Computed values

Within r2SCAN with HSE06 band edges, K on Ba's site in NiAs-type BaO (P63/mmc) is found to have a (0/-1) level's depth below the conduction band minimum of 3.37 eV.
A native B interstitial in B6Ca2O11 (P21/c) was studied in r2SCAN with HSE06 band edges (remark: further charges may be stable), where its (+3/+1) level's depth below the conduction band minimum equals 4.62 eV, its (+1/-1) level's depth below the conduction band minimum equals 2.82 eV, its (-1/-2) level's depth below the conduction band minimum equals 1.63 eV and its (-2/-3) level's depth below the conduction band minimum equals 0.06 eV.
N replacing O in La2O7Si2 (P1) (1a (0.56, 0.63, 0.11)) was studied in r2SCAN with HSE06 band edges, where its (+3/+2) level's depth below the conduction band minimum equals 5.83 eV, its (0/-1) level relative to the valence band maximum equals 2.09 eV and its (0/-1) level's depth below the conduction band minimum equals 4.07 eV.